WMo3 in R-3m was studied in PBEsol + SOC, where its SC gap equals 0.041 meV, its λL equals 29 nm, its ξ equals 3200 nm, its renormalized Sommerfeld coefficient γ0(1 + λep) equals 7.0 mJ/(K² mol of formula units), its total DOS at the Fermi level (both spins) equals 0.54 per eV per atom and its intraband plasma frequency Ωp equals 8.1 eV.